Compound, Space group, Theory, Result
D022 TaGa3, -, vdW-DF, unit cell volume (8 atoms) 135.6 Å³
monoclinic Li4Ni3Ti2O9, C2/m, r²SCAN, unit cell volume (36 atoms) 312.8 Å³
monoclinic In2Sc3P5, C2/m, r²SCAN, unit cell volume (Z = 2) 395.6 Å³; volume per atom 19.78 Å³
tetragonal In2GaAs3, I-4m2, HSE06+D3, unit cell volume (Z = 2) 305.9 Å³; volume per atom 25.49 Å³
A15 Mo3Ga, -, DFT-LDA, unit cell volume (Z = 2) 116.0 Å³; volume per atom 14.49 Å³
trigonal Sn7Ge4C, P3m1, GGA-PBEsol, unit cell volume (Z = 1) 332.6 Å³; volume per atom 27.72 Å³
CdGa4P4Se, R3m, CHGNet 0.3.0+D3(BJ) (machine-learned potential), "unit cell volume (hexagonal axes, 30 atoms) 640.9 Å³; volume per atom 21.36 Å³"
orthorhombic Sc5Zr2N8, Immm, r²SCAN, unit cell volume (Z = 2) 369.3 Å³
rhombohedral SrAuBi, R3m, GGA-PBEsol, unit cell volume (hexagonal axes) 532.4 Å³; number of formula units Z 6
orthorhombic Ga2SiAs2, Imm2, r²SCAN, unit cell volume 444.2 Å³; number of formula units Z 4
Janus SnSeS, -, r²SCAN+rVV10, unit cell volume 74.01 Å³; number of atoms in the cell 3
tetragonal RhCu3, I4/mmm, PET-OMat-S (machine-learned potential), unit cell volume (Z = 2) 100.4 Å³
monoclinic LaYTi2O4N2, Pc, r²SCAN, unit cell volume (Z = 2) 238.8 Å³; volume per atom 11.94 Å³
monoclinic AuGaOS, P21/c, MACE-MPA-0+D3(BJ) (machine-learned potential), unit cell volume (16 atoms) 282.2 Å³
ScHf3N5, P-1, r²SCAN, unit cell volume 229.9 Å³; number of formula units Z 2
BaCuSi, P63/mmc, r²SCAN+rVV10, unit cell volume (6 atoms) 148.6 Å³; volume per atom 24.77 Å³
LiBi, P4/mmm, GGA-PBE, unit cell volume (Z = 1) 48.07 Å³
HfSnS3, Pnma, r²SCAN, unit cell volume (20 atoms) 494.2 Å³
rhombohedral La2NiPtO6, R-3, r²SCAN, unit cell volume (hexagonal axes) 369.6 Å³; number of atoms in the cell 30; volume per atom 12.32 Å³
tetragonal Ta2Ru4ZnSn, P4/mmm, HSE, unit cell volume 120.3 Å³; number of atoms in the cell 8; volume per atom 15.04 Å³
monoclinic Mn4Fe6O15, C2/c, r²SCAN+U, unit cell volume (Z = 4) 1018 Å³
trigonal Ga3AlP3Sb, P3m1, GGA-PBEsol, unit cell volume (8 atoms) 177.6 Å³; volume per atom 22.21 Å³
IrSbP, P21/c, HSE, unit cell volume 219.8 Å³; number of atoms in the cell 12
orthorhombic GeSc2SeTe3, Imm2, GGA-PBE, unit cell volume (Z = 2) 390.7 Å³